Computed values

Within r2SCAN+rVV10, AgSb2Te3Cl (No. 11) is found to have a unit cell volume (14 atoms) of 405.0 Å³. NbAgRb2Se4 (No. 70) was studied in r2SCAN+rVV10, where its unit-cell volume equals 2022 Å³ and its number of formula units Z equals 8. Ag3Sb (No. 194) was studied in DFT (PBEsol), where its conventional cell volume equals 149.1 Å³ and its number of atoms in the cell equals 8. silver tetraiodobismuthate (No. 10) was studied in HSE06+D3, where its unit cell volume equals 212.1 Å³ and its number of formula units Z equals 1. Within BEEF-vdW, CuCaGeH (No. 129) is found to have a volume of the conventional unit cell of 131.5 Å³, a number of formula units Z of 2 and a volume per atom of 16.44 Å³. Al5Ni (No. 164) was studied in DFT (r2SCAN), where its unit cell volume equals 88.17 Å³ and its number of atoms in the cell equals 6. La4P3Se (No. 139) was studied in GAM, where its unit cell volume equals 456.7 Å³, its number of atoms in the cell equals 16 and its volume per atom equals 28.54 Å³. Within PET-OMat-S (machine-learned potential), Zn6Ca2SiGe (No. 38) is found to have a cell volume of 376.6 Å³, a number of formula units Z of 2 and a volume per atom of 18.83 Å³. ReCsSe4 (No. 141) was studied in MACE-MPA-0+D3(BJ) (machine-learned potential), where its unit cell volume equals 831.9 Å³ and its number of atoms in the cell equals 24. Within vdW-DF3-opt2, α-cuprous azide is found to have a cell volume of 398.4 Å³ and a number of formula units Z of 8. Within PET-OMat-S+D3(BJ) (machine-learned potential), A-type lutetium sesquioxide (No. 164) is found to have a volume of the conventional unit cell of 61.96 Å³ and a number of atoms in the cell of 5. Within DFT (r2SCAN), Al2In4As3Sb3 (No. 5) is found to have a conventional cell volume of 710.4 Å³ and a number of formula units Z of 2. Within PW91, NiAuSn8 (C222) is found to have a cell volume of 505.2 Å³ and a number of atoms in the cell of 20. Within r2SCAN+D4, HgAsO3 (P-31m) is found to have a volume of the conventional unit cell (10 atoms) of 155.9 Å³. LiY2Al (Fm-3m) was studied in MACE-MPA-0 (machine-learned potential), where its unit-cell volume (Z = 4) equals 384.0 Å³. NpS2 (No. 129) was studied in PET-OMat-S (machine-learned potential), where its conventional cell volume (6 atoms) equals 119.0 Å³. Within r2SCAN+rVV10, Sn2PTe (R-3m) is found to have a unit cell volume (hexagonal axes, 12 atoms) of 310.0 Å³. Y2Ag2ZrSnS8 (C2/m) was studied in DFT (r2SCAN), where its cell volume (Z = 2) equals 666.2 Å³. RuIn3 (P42/mnm) was studied in LAK, where its volume of the unit cell (16 atoms) equals 381.9 Å³. Sn2PbCaO6 (No. 25) was studied in DFT (r2SCAN), where its unit-cell volume equals 135.0 Å³ and its number of formula units Z equals 1. Within SOGGA11, titanium(II) telluride (No. 109) is found to have a unit cell volume of 173.1 Å³ and a number of formula units Z of 4. Within DFT (PBEsol), Zn2AsBr (No. 3) is found to have a cell volume V (12 atoms) of 269.5 Å³. Al4NiLu2Si2 (No. 139) was studied in DFT (PBEsol), where its unit cell volume equals 305.0 Å³ and its number of formula units Z equals 2. Within DFT (r2SCAN), wurtzite aluminium antimonide is found to have a cell volume V (Z = 2) of 117.8 Å³ and a volume per atom of 29.45 Å³. cubic antiperovskite Sr3NAs was studied in DFT-LDA, where its conventional cell volume equals 124.6 Å³, its number of atoms in the cell equals 5 and its volume per atom equals 24.92 Å³. Within DFT (PBE), TaZnYSrO6 (No. 216) is found to have a unit-cell volume (Z = 4) of 513.8 Å³. CoMg2H6 (No. 225) was studied in DFT (r2SCAN), where its conventional cell volume equals 254.5 Å³ and its number of atoms in the cell equals 36. Rh9CrTa2 (No. 164) was studied in DFT (PBEsol), where its volume of the conventional unit cell equals 166.5 Å³, its number of atoms in the cell equals 12 and its volume per atom equals 13.88 Å³. PtFe2MnB2 (No. 35) was studied in DFT (PBEsol), where its unit cell volume equals 232.8 Å³, its number of formula units Z equals 4 and its volume per atom equals 9.699 Å³. ZnMnAl4S8 (P-4) was studied in r2SCAN+rVV10, where its unit-cell volume (14 atoms) equals 293.2 Å³ and its volume per atom equals 20.94 Å³. Within DFT (r2SCAN), Ga8Mg3Sr3 (No. 71) is found to have a unit cell volume (Z = 2) of 618.8 Å³. Al2Ga (No. 15) was studied in MACE-MPA-0 (machine-learned potential), where its unit-cell volume equals 202.4 Å³ and its number of formula units Z equals 4.